Crystal; Symmetry; System; Functional; Result
RbPSe2S; Immm; at 300 K; r2SCAN+rVV10; "phononic part of the thermal conductivity 0.46 W/(m·K); phonon thermal conductivity of the isotopically pure crystal 0.46 W/(m·K); phonon thermal conductivity for a grain size of 100 nm 0.42 W/(m·K); thermal diffusivity of the lattice 0.35 mm²/s; isochoric volumetric heat capacity 1.29 MJ/(m³ K); anharmonic linewidth/frequency (heat-capacity-weighted, %) 7.9"
α-BeCl2; Ibam; at 600 K; r2SCAN+rVV10; "phononic part of the thermal conductivity 2.1 W/(m·K); phonon thermal conductivity of the isotopically pure crystal 2.1 W/(m·K); phonon thermal conductivity for a grain size of 100 nm 1.9 W/(m·K); thermal diffusivity of the lattice 1.2 mm²/s; isochoric volumetric heat capacity 1.80 MJ/(m³ K); anharmonic linewidth/frequency (heat-capacity-weighted, %) 7.5"
Cu2CrS4; P-42m; at 600 K; r2SCAN+rVV10; "phononic part of the thermal conductivity 4.0 W/(m·K); phonon thermal conductivity of the isotopically pure crystal 4.0 W/(m·K); phonon thermal conductivity for a grain size of 100 nm 2.9 W/(m·K); thermal diffusivity of the lattice 2.0 mm²/s; isochoric volumetric heat capacity 2.01 MJ/(m³ K); anharmonic linewidth/frequency (heat-capacity-weighted, %) 3.3"
KLi2As (potassium lithium arsenide); No. 59; absolute temperature 300 K; r²SCAN; "phononic part of the thermal conductivity 2.6 W/(m·K); phonon thermal conductivity of the isotopically pure crystal 2.7 W/(m·K); phonon thermal conductivity for a grain size of 100 nm 2.0 W/(m·K); thermal diffusivity of the lattice 1.6 mm²/s; isochoric volumetric heat capacity 1.59 MJ/(m³ K); anharmonic linewidth/frequency (heat-capacity-weighted, %) 2.7"
AgCr(PO4)2; P-1; at 600 K; r2SCAN+U; "phonon thermal conductivity along the a axis 2.6 W/(m·K); lattice contribution to the b-axis thermal conductivity 3.5 W/(m·K); LTC along the c-axis 2.4 W/(m·K)"
BiBaO2I; No. 63; absolute temperature 300 K; r²SCAN; "phononic part of the thermal conductivity 2.8 W/(m·K); phonon thermal conductivity of the isotopically pure crystal 2.8 W/(m·K); phonon thermal conductivity for a grain size of 100 nm 2.2 W/(m·K); thermal diffusivity of the lattice 1.9 mm²/s; isochoric volumetric heat capacity 1.46 MJ/(m³ K); anharmonic linewidth/frequency (heat-capacity-weighted, %) 2.3"
Ca3GaAs3 (calcium gallium arsenide); No. 62; absolute temperature 600 K; r²SCAN; "phononic part of the thermal conductivity 1.1 W/(m·K); phonon thermal conductivity of the isotopically pure crystal 1.1 W/(m·K); phonon thermal conductivity for a grain size of 100 nm 0.98 W/(m·K); thermal diffusivity of the lattice 0.65 mm²/s; isochoric volumetric heat capacity 1.67 MJ/(m³ K); anharmonic linewidth/frequency (heat-capacity-weighted, %) 3.4"
Ba2CaP2 (barium calcium phosphide); No. 14; absolute temperature 600 K; r2SCAN+rVV10; "phononic part of the thermal conductivity 0.62 W/(m·K); phonon thermal conductivity of the isotopically pure crystal 0.62 W/(m·K); phonon thermal conductivity for a grain size of 100 nm 0.56 W/(m·K); thermal diffusivity of the lattice 0.50 mm²/s; isochoric volumetric heat capacity 1.24 MJ/(m³ K); anharmonic linewidth/frequency (heat-capacity-weighted, %) 5.8"
CaNiP2O7; P-1; at 600 K; r2SCAN+U; "phonon thermal conductivity along the a axis 1.9 W/(m·K); lattice contribution to the b-axis thermal conductivity 2.4 W/(m·K); LTC along the c-axis 2.0 W/(m·K)"
BiAlS3 (bismuth aluminum sulfide); No. 14; absolute temperature 600 K; r2SCAN+rVV10; "phononic part of the thermal conductivity 0.98 W/(m·K); phonon thermal conductivity of the isotopically pure crystal 0.99 W/(m·K); phonon thermal conductivity for a grain size of 100 nm 0.82 W/(m·K); thermal diffusivity of the lattice 0.58 mm²/s; isochoric volumetric heat capacity 1.70 MJ/(m³ K); anharmonic linewidth/frequency (heat-capacity-weighted, %) 5.7"
Ba3Co2RuO9 (barium cobalt ruthenium oxide); No. 8; absolute temperature 300 K; r2SCAN+U; "phonon thermal conductivity along the a axis 4.1 W/(m·K); lattice contribution to the b-axis thermal conductivity 4.1 W/(m·K); LTC along the c-axis 4.1 W/(m·K)"
Ba4NiO6; R-3c; at 600 K; r2SCAN+U; "phonon thermal conductivity along the a axis 1.6 W/(m·K); lattice contribution to the b-axis thermal conductivity 1.6 W/(m·K); LTC along the c-axis 1.8 W/(m·K)"